First-principles data

Q: What does r²SCAN+rVV10 give for InSiS in R-3m, no. 166?
A: The volume of the unit cell (hexagonal axes) is 438.3 Å³ and the number of atoms in the cell is 18.

Task: estimate the SCAN+rVV10 result for In2Ga2S3Te in Cm, no. 8.
Answer: unit cell volume 415.8 Å³ and number of formula units Z 2

Q: What does PBE+D3(BJ) give for zinc-blende silicon carbide?
A: The volume of the unit cell is 81.96 Å³ and the number of atoms in the cell is 8.

Q: What does r²SCAN give for Mn3Co2RuAs3 in Amm2?
A: The volume of the conventional unit cell is 247.1 Å³, the number of atoms in the cell is 18 and the volume per atom is 13.73 Å³.

Q: What does GGA-PBE give for ScInGe2O7 in C2?
A: The unit-cell volume is 289.8 Å³ and the number of atoms in the cell is 22.

Q: What does HSE give for In2SbSe in P4/mmm?
A: The unit-cell volume is 105.6 Å³, the number of formula units Z is 1 and the volume per atom is 26.40 Å³.

Task: estimate the SevenNet-0 (machine-learned potential) result for GaAl3As2P2 in Pm, no. 6.
Answer: unit cell volume 177.1 Å³, number of formula units Z 1 and volume per atom 22.13 Å³

Q: What does PET-OMAD-S (machine-learned potential) give for NbMo4 in R-3m, no. 166?
A: The volume of the unit cell (hexagonal axes) is 242.8 Å³, the number of atoms in the cell is 15 and the volume per atom is 16.19 Å³.

Q: What does r²SCAN give for Ba4Pt3CuAlSi3 in R3?
A: The volume of the conventional unit cell (hexagonal axes, Z = 3) is 908.3 Å³.

Q: What does r²SCAN give for Ag2SiO3 in Cmcm?
A: The unit cell volume (24 atoms) is 342.8 Å³.

Task: estimate the r²SCAN+U result for Sr3Fe2SnO9 in P-3m1, no. 164.
Answer: unit cell volume (15 atoms) 181.3 Å³

Task: estimate the PET-OMat-S (machine-learned potential) result for TaW in P4/mmm, no. 123.
Answer: volume of the conventional unit cell 34.95 Å³ and number of formula units Z 1

Task: estimate the PET-OMAD-S+D3(BJ) (machine-learned potential) result for ScVAs2Br2 in Pm.
Answer: conventional cell volume 125.1 Å³ and number of atoms in the cell 6

Task: estimate the vdW-DF3-opt1 result for La2GaTe in R-3m.
Answer: cell volume (hexagonal axes) 379.4 Å³, number of atoms in the cell 12 and volume per atom 31.62 Å³

Q: What does r²SCAN give for ScNiAs in Pnma, no. 62?
A: The unit cell volume is 181.4 Å³, the number of atoms in the cell is 12 and the volume per atom is 15.12 Å³.

Task: estimate the EAM (force field) result for ZrMg in Pm-3m, no. 221.
Answer: volume of the unit cell 43.18 Å³ and number of atoms in the cell 2

Q: What does BLYP give for potassium tantalate in Pm-3m, no. 221?
A: The unit cell volume (Z = 1) is 66.76 Å³.

Task: estimate the HSE result for KIrTe2 in P-3m1, no. 164.
Answer: cell volume V 112.4 Å³, number of formula units Z 1 and volume per atom 28.11 Å³

Task: estimate the WC result for SrCo2Al9 in P6/mmm, no. 191.
Answer: volume of the unit cell 208.0 Å³ and number of formula units Z 1

Task: estimate the r²SCAN result for LuFeAl2 in Cmcm, no. 63.
Answer: conventional cell volume (Z = 4) 279.0 Å³

Task: estimate the r²SCAN result for CoNiAl2 in P4/mmm.
Answer: unit cell volume (Z = 1) 46.63 Å³

Q: What does AM05 give for Pd4GeSi3 in Cmc21?
A: The conventional cell volume is 472.9 Å³ and the number of formula units Z is 4.

Q: What does r²SCAN give for Pd4Ag in Immm?
A: The conventional cell volume is 153.7 Å³, the number of atoms in the cell is 10 and the volume per atom is 15.37 Å³.

Task: estimate the r²SCAN result for PrAlSi2 in P-3m1, no. 164.
Answer: volume of the unit cell 169.4 Å³ and number of formula units Z 2

Task: estimate the GGA-PBE result for VMoNbO6 in Cm, no. 8.
Answer: volume of the unit cell 217.2 Å³, number of atoms in the cell 18 and volume per atom 12.07 Å³

Task: estimate the HSEsol result for PdAu2O4 in Fddd, no. 70.
Answer: cell volume 735.8 Å³, number of formula units Z 8 and volume per atom 13.14 Å³

Task: estimate the r²SCAN+rVV10 result for Cu2Be3Te4 in Pm.
Answer: cell volume V 193.1 Å³ and number of atoms in the cell 9

Task: estimate the rev-vdW-DF2 result for WAg in Pmma, no. 51.
Answer: cell volume V (Z = 2) 65.85 Å³

Q: What does r²SCAN+rVV10 give for Rb2La2USe6 in C2/m, no. 12?
A: The volume of the conventional unit cell is 781.4 Å³ and the number of formula units Z is 2.

Q: What does r²SCAN+rVV10 give for BaSn2As2 in P63/mmc?
A: The cell volume is 290.4 Å³, the number of formula units Z is 2 and the volume per atom is 29.04 Å³.

Task: estimate the MACE-MPA-0 (machine-learned potential) result for In2GaAlO6 in Cm.
Answer: volume of the conventional unit cell 245.1 Å³ and number of formula units Z 2

Q: What does r²SCAN give for SrMgAg5 in I-4m2, no. 119?
A: The unit-cell volume is 289.5 Å³, the number of atoms in the cell is 14 and the volume per atom is 20.68 Å³.